Calculated properties

We ran r²SCAN on a (001)-oriented Hf3P surface (P4_2/n) and found that its vacuum work function is 3.92 eV.